Computed values

Within r2SCAN+rVV10, Ca₅SnBr₆ (space group C2/m) is found to have a mass that the first step gives off as Br of 60.0 %.